{"compound": "Mn2FeO3", "space_group": "C2/m", "method": "r²SCAN+U", "unit cell volume [Å³]": 128.9, "number of atoms in the cell": 12}
{"compound": "zircon-type LuPO4", "method": "DFT-HSE06", "unit cell volume [Å³]": 277.4, "number of atoms in the cell": 24}
{"compound": "BiPS2I2", "space_group": "Pm", "method": "PET-OMat-S+D3(BJ) (machine-learned potential)", "unit cell volume (6 atoms) [Å³]": 181.2}
{"compound": "HgTe", "space_group": "F-43m", "method": "WC", "cell volume [Å³]": 276.9, "number of formula units Z": 4, "volume per atom [Å³]": 34.61}
{"compound": "Cu2ZnIn2Se3S2", "space_group": "Cm", "method": "DFT-r2SCAN", "cell volume [Å³]": 456.2, "number of atoms in the cell": 20}
{"compound": "ScInGaTiO6", "space_group": "R3", "method": "DFT-HSE06", "cell volume (hexagonal axes, 30 atoms) [Å³]": 334.7}
{"compound": "Li17Cr7O24", "space_group": "P1", "method": "DFT-r2SCAN", "unit cell volume [Å³]": 397.9, "number of formula units Z": 1}
{"compound": "Cs4CdC16", "space_group": "P-3m1", "method": "DFT-PBEsol", "cell volume (Z = 1) [Å³]": 462.8, "volume per atom [Å³]": 22.04}
{"compound": "LaRhPdSi2", "space_group": "I-4m2", "method": "DFT-r2SCAN", "unit-cell volume [Å³]": 178.4, "number of formula units Z": 2, "volume per atom [Å³]": 17.84}
{"compound": "ZnCd2HgS3Se", "space_group": "Pm", "method": "DFT-HSE06", "unit-cell volume (8 atoms) [Å³]": 199.6}
{"compound": "VNi7", "space_group": "P-6m2", "method": "DFT-HSE06", "volume of the unit cell (Z = 1) [Å³]": 84.82}
{"compound": "Fe3Ni6Ir", "space_group": "P21/m", "method": "DFT-r2SCAN", "volume of the conventional unit cell (Z = 2) [Å³]": 228.4, "volume per atom [Å³]": 11.42}
{"compound": "AuInSTe", "space_group": "R3m", "method": "rSCAN", "volume of the conventional unit cell (hexagonal axes, Z = 3) [Å³]": 352.8, "volume per atom [Å³]": 29.40}
{"compound": "NaCs3H4", "space_group": "Pmmm", "method": "DFT (LDA)", "cell volume V [Å³]": 201.0, "number of formula units Z": 1, "volume per atom [Å³]": 25.13}
{"compound": "K2Ag2CaCl6", "space_group": "C2/m", "method": "r²SCAN+rVV10", "cell volume (Z = 2) [Å³]": 609.6}
{"compound": "cupromolybdite (Cu3Mo2O9)", "method": "DFT-r2SCAN", "volume of the unit cell (56 atoms) [Å³]": 763.3}
{"compound": "RuCu2Al4", "space_group": "Cmmm", "method": "HSEsol", "cell volume [Å³]": 197.2, "number of formula units Z": 2}
{"compound": "CuBe4Zn3P5", "space_group": "Imm2", "method": "DFT-r2SCAN", "cell volume V (26 atoms) [Å³]": 391.3}
{"compound": "Y3Pt", "space_group": "Pnma", "method": "DFT-PBEsol", "volume of the conventional unit cell (Z = 4) [Å³]": 426.0}
{"compound": "UAsSe", "space_group": "P4/nmm", "method": "DFT-r2SCAN", "cell volume V (6 atoms) [Å³]": 138.4}
{"compound": "RuTeS", "space_group": "P213", "method": "r²SCAN+rVV10", "unit-cell volume [Å³]": 219.8, "number of atoms in the cell": 12}
{"compound": "CsCl-type ZrRu", "method": "DFT-PBEsol", "conventional cell volume [Å³]": 33.89, "number of formula units Z": 1}
{"compound": "MgNiZn", "space_group": "Imma", "method": "DFT-PBEsol", "unit-cell volume [Å³]": 168.5, "number of atoms in the cell": 12}
{"compound": "CoGe2", "space_group": "Cmce", "method": "MACE-MPA-0 (machine-learned potential)", "cell volume V (24 atoms) [Å³]": 350.3}